DFT results

With SG4, we obtain for Nb₃Zn in Pm3̄m a conventional cell volume of 66.24 Å³ and a number of formula units Z of 1.

Calculations on Co₂Ag₂Ru in I4mm with DFT (PBEsol) yield a unit cell volume (Z = 2) of 134.6 Å³ and a volume per atom of 13.46 Å³.

With r²SCAN+U, we obtain for RbVF₃ in P6₃mc a conventional cell volume of 167.0 Å³ and a number of atoms in the cell of 10.

With r²SCAN+U, we obtain for YNi₂F₇ in P2₁2₁2₁ a unit-cell volume (Z = 4) of 457.6 Å³.